At the r2SCAN-L level, a Pb dopant on a Mg site (Pb_{Mg}) in BaCa4Mg (P4/mmm) (substitution level 1/4) (remark: doubtful: it includes the strain energy of another functional's geometry) shows a substitution energy of -1.32 eV.

At the vdW-DF3-opt1 level, an Au dopant on a Pd site (Au_{Pd}) (next to 8 Pd and 4 Ta) in TaPd7 (C2/m) (substitution level 1/28) (remark: doubtful: it includes the strain energy of another functional's geometry) shows a substitution energy of 0.61 eV.

At the MS0 level, a Si dopant on an As site (Si_{As}) in chalcopyrite cadmium germanium arsenide (substitution level 1/16) (remark: doubtful: it includes the strain energy of another functional's geometry) shows a substitution energy of 1.45 eV.

According to MACE-MPA-0 (machine-learned potential), a Zn dopant on a Cu site (Zn_{Cu}) (5-fold site) in CaCu2As2 (Cmme) (substitution level 1/12) has a substitution energy of 0.13 eV.

At the TM level, a vanadium dopant on a Ta site in TaFe (Pm-3m) (substitution level 1/16) (remark: doubtful: it includes the strain energy of another functional's geometry) shows a substitution energy of 0.36 eV.

At the AM05 level, a Ga dopant on a Si site (Ga_{Si}) (site 2 of 3) in β′-Mg9Si5 (substitution level 1/10) (remark: doubtful: it includes the strain energy of another functional's geometry) shows a substitution energy of 0.14 eV.

At the HSE06 hybrid DFT level, a Sr dopant on a La site (Sr_{La}) in La2YLuO6 (P21/c) (substitution level 1/8) shows a substitution energy of 4.69 eV.

At the rev-vdW-DF2 level, Zn substituting for Mg in Ba2MgPtO6 (Fm-3m) (1 in 4) (remark: doubtful: it includes the strain energy of another functional's geometry) shows a substitution energy of 2.90 eV.

According to PET-OMat-S (machine-learned potential), a Ge dopant on a Si site (Ge_{Si}) in γ-yttrium disilicate (substitution level 1/8) has a substitution energy of 3.59 eV.

According to r2SCAN+D3(BJ), a Sn dopant on a Sb site (Sn_{Sb}) (site 1 of 3) in delta-Sb2Te (substitution level 1/24) has a substitution energy of 0.07 eV.

At the DFT (PBEsol) level, an Ag dopant on a Mg site (Ag_{Mg}) in BaCa2Mg2Sn2 (R-3m) (substitution level 1/8) shows a substitution energy of -0.28 eV.

According to r2SCAN+rVV10, a Mn dopant on a Co site (Mn_{Co}) in CaCoSb2 (P4/nmm) (substitution level 1/8) (remark: doubtful: it includes the strain energy of another functional's geometry) has a substitution energy of -0.18 eV.

At the HSE06 hybrid DFT level, a Co dopant on a Pt site (Co_{Pt}) in C15 EuPt2 (substitution level 1/16) (remark: doubtful) shows a substitution energy of 0.96 eV.

At the SevenNet-0 (machine-learned potential) level, an O dopant on a F site (O_{F}) in LiBiF4 (I41/a) (substitution level 1/16) shows a substitution energy of 3.24 eV.

According to rVV10, a Mg dopant on a Bi site (Mg_{Bi}) (site 1 of 2) in Bi3Se4 (R-3m) (substitution level 1/12) has a substitution energy of -1.90 eV.

At the HSE06 hybrid DFT level, Na substituting for Ba (site 1 of 2) in KBa2TlI6 (R3) (1 in 8) shows a substitution energy of 4.05 eV.

According to r2SCAN+SOC, a Mg dopant on a Nb site (Mg_{Nb}) (4-fold site) in tetragonal Nb4N3 (substitution level 1/20) (remark: doubtful: it includes the strain energy of another functional's geometry) has a substitution energy of 1.04 eV.

According to r2SCAN meta-GGA, a Se dopant on an As site (Se_{As}) (site 2 of 3) in InAl5N3As3 (Cm) (substitution level 1/9) has a substitution energy of -0.37 eV.

According to r2SCAN+D3(BJ)-ATM, a Sb dopant on a Se site (Sb_{Se}) (next to 1 Hf and 2 Sn) in Hf2ZrSn2Se10 (P-1) (substitution level 1/20) (remark: doubtful: it includes the strain energy of another functional's geometry) has a substitution energy of 1.49 eV.

At the SG4 level, an Au dopant on a Zn site (Au_{Zn}) (site 3 of 5) in Zn15In (P-6m2) (substitution level 1/45) (remark: doubtful: it includes the strain energy of another functional's geometry) shows a substitution energy of -0.70 eV.

According to N12, a P dopant on a N site (P_{N}) in Zr3SnN (Cmcm) (substitution level 1/6) has a substitution energy of 0.77 eV.

At the r2SCAN+D3(BJ) level, Nb substituting for Mg in Mg2C (Fm-3m) (1 in 32) (remark: doubtful: it includes the strain energy of another functional's geometry) shows a substitution energy of 2.09 eV.

At the HSE06 hybrid DFT level, a Mo dopant on a Nb site (Mo_{Nb}) in NbAsTe (C2/m) (substitution level 1/10) shows a substitution energy of 1.64 eV.

According to PET-OMAD-S (machine-learned potential), a Ga dopant on a Zn site (Ga_{Zn}) in SrCa2Zn2 (P4/mbm) (substitution level 1/12) has a substitution energy of -0.48 eV.

According to DFT-LDA, Ni substituting for Pd in PdCu7 (Fm-3m) (1 in 4) (remark: doubtful: it includes the strain energy of another functional's geometry) has a substitution energy of 0.28 eV.

According to DFT-LDA, a Ge dopant on a Sb site (Ge_{Sb}) in GaAl3N2Sb2 (Cmm2) (substitution level 1/8) (remark: doubtful: it includes the strain energy of another functional's geometry) has a substitution energy of 0.26 eV.

At the HSE06 hybrid DFT level, an Y dopant on a K site (Y_{K}) in KCu4S3 (P4/mmm) (substitution level 1/4) (remark: doubtful: it includes the strain energy of another functional's geometry) shows a substitution energy of -2.18 eV.

At the r2SCAN+rVV10 level, a Li dopant on a Mg site (Li_{Mg}) (next to 1 Bi, 1 In and 10 Mg) in Mg14InBi (P-6m2) (substitution level 1/42) shows a substitution energy of -0.36 eV.

At the HSE06+D3(BJ) level, a Bi dopant on a Se site (Bi_{Se}) (site 2 of 3) in Ta2PdSe6 (C2/m) (substitution level 1/18) shows a substitution energy of 2.22 eV.

According to r2SCAN+SOC, a Tl dopant on an In site (Tl_{In}) in La3In4Ge (I4/mcm) (substitution level 1/16) has a substitution energy of 0.14 eV.

According to MS0, an Ag dopant on a Cu site (Ag_{Cu}) in Cu2CdSnSe2Te2 (Fmm2) (substitution level 1/8) (remark: doubtful: it includes the strain energy of another functional's geometry) has a substitution energy of 0.02 eV.

At the r2SCAN meta-GGA level, Cr substituting for Bi in Ba2BiTaO6 (R-3) (1 in 4) shows a substitution energy of -2.22 eV.